Calculated properties

With r²SCAN, we obtain for Ti_Si-P_Si in β-Si3N4 (remark: some electrons of P_Si–Ti_Si(-4) may be the host's own; P_Si–Ti_Si(-4) may not be converged; some electrons of P_Si(-3) may be the host's own) an association energy for P_Si^{-3} + Ti_Si^{-1} -> (P_Si-Ti_Si)^{-4} (isolated defects minus complex) of -0.76 eV.

Calculations on the PtIn2/ZnO (0001) interface with r²SCAN yield an interfacial energy σ of 1.23 J m⁻².

Calculations on TmIr2 (space group Fd-3m) with MS-B86bl yield a density of states within about 0.4 eV of the Fermi energy of 2.068 states/eV per atom, a degree of spin polarisation around EF of -63.94 % and a highest spin moment of any atom of 1.568 Bohr magnetons.

With r2SCAN+rVV10, we obtain for In5Te6 (space group C2/m) a DOS at EF with SOC of 0.25 per eV per atom.

With revPBE+D3, we obtain for TbScO3 (space group Pnma, No. 62) an enthalpy of formation of -3.6 eV per atom.

With r2SCAN+U, we obtain for Cu8Mn7PdO16 (space group P-1, No. 2) a mean atomic volume of 12 Å³ per atom.

Calculations on La6AmO12 (space group R-3, No. 148) with r²SCAN yield a La 5d electron count per atom (filled states) of 1.1, a barycentre of the filled part of the La 5d band referenced to the valence band edge Ev of -1.97 eV, a La 4f electron count per atom (filled states) of 0.2, a barycentre of the filled part of the La 4f band referenced to the valence band edge Ev of -1.02 eV, an Am 6d electron count per atom (filled states) of 1.5 and a barycentre of the filled part of the Am 6d band referenced to the valence band edge Ev of -3.05 eV.

Calculations on Hf (10-11) [P63/mmc]/Ba2TiO4 (010) [P21/c], coincidence cell 3 with r2SCAN+rVV10 (remark: this method failed a lab check: work of separation) yield a work of separation W_sep of 1.06 J m⁻².